{"compound": "Ba2GeSb2", "space_group": "#12", "method": "r2SCAN+rVV10", "nearest neighbours (Ge–Sb) [Å]": 2.69, "nearest neighbours (Ba–Ge) [Å]": 3.21, "nearest neighbours (Ba–Sb) [Å]": 3.46}
{"compound": "SnSrSi", "space_group": "#12", "method": "DFT-r2SCAN", "states at Fermi level with spin-orbit coupling [per eV per atom]": 0.11}
{"compound": "CrSrF4", "space_group": "#15", "method": "DFT-HSE06", "sizes of the largest moments within atomic spheres (Cr) [μB]": 3.11}
{"compound": "IrRhLa3", "space_group": "#12", "method": "DFT-r2SCAN", "field gradient Vzz (Rh) [×10²¹ V/m²]": -6.09, "field gradient's asymmetry (Rh)": 0.79}